DFT results

Compound; Symmetry; Functional; Result
bismuth iron indium oxide Bi2FeInO6; R3, #146; r2SCAN+U; unit-cell volume (hexagonal axes, 30 atoms) 406.2 Å³
Hg4STe3; R3m, #160; PET-OMAD-S (machine-learned potential); "unit cell volume (hexagonal axes) 773.6 Å³; number of formula units Z 3"
SnSi3Ge4; Amm2, #38; DFT-PBE; "volume of the conventional unit cell 382.2 Å³; number of formula units Z 2; volume per atom 23.89 Å³"
In3AlP2As2; R3m, #160; DFT-PBEsol; "volume of the unit cell (hexagonal axes) 610.5 Å³; number of atoms in the cell 24"
Ba-Ru-Ga compound BaRu2Ga6; I4/mmm, #139; DFT (r2SCAN); "unit cell volume 328.5 Å³; number of formula units Z 2; volume per atom 18.25 Å³"
Ni-Au-Cu-Sn compound Ni2AuCuSn4; P2/m, #10; DFT-PBEsol; volume of the unit cell (8 atoms) 147.2 Å³
γ-copper(I) chloride; -; PBEsol+D3(BJ); unit cell volume (Z = 4) 145.0 Å³
hcp rhenium; P63/mmc, #194; DFT (r2SCAN); "conventional cell volume (2 atoms) 29.41 Å³; volume per atom 14.70 Å³"
ordered In0.75Ga0.25N; P63mc, #186; DFT (LDA); unit-cell volume (16 atoms) 224.0 Å³
Y2CuAgSn; Pm; SevenNet-0 (machine-learned potential); "volume of the unit cell 113.3 Å³; number of atoms in the cell 5; volume per atom 22.66 Å³"
Fe-Co-Rh-Ir compound FeCo2RhIr4; I4/mmm, #139; DFT (r2SCAN); "cell volume V 211.4 Å³; number of formula units Z 2"
In5P3As2; Cm, #8; GFN1-xTB (tight binding); "conventional cell volume 542.2 Å³; number of formula units Z 2"